{"compound": "amorphous Hf66Si34 oxide", "method": "r²SCAN+rVV10", "remark": "a learned potential made the glass; this method failed its lab check; its conductivities tend to be low", "harmonic (Allen-Feldman) thermal conductivity at 100 K [W/(m·K)]": 0.337, "harmonic (Allen-Feldman) thermal conductivity at 150 K [W/(m·K)]": 0.454, "harmonic (Allen-Feldman) thermal conductivity at 200 K [W/(m·K)]": 0.541, "harmonic (Allen-Feldman) thermal conductivity at 250 K [W/(m·K)]": 0.606, "harmonic (Allen-Feldman) thermal conductivity at 400 K [W/(m·K)]": 0.719, "harmonic (Allen-Feldman) thermal conductivity at 500 K [W/(m·K)]": 0.758}